Simulation summary

nickel silicide NiSi₂ [Fm-3m, No. 225] / DFT-r2SCAN / unit-cell volume (12 atoms): 156.2 Å³
Mo-Ir compound MoIr [P4/mmm, No. 123] / DFT-PBEsol / unit-cell volume (Z = 1): 29.12 Å³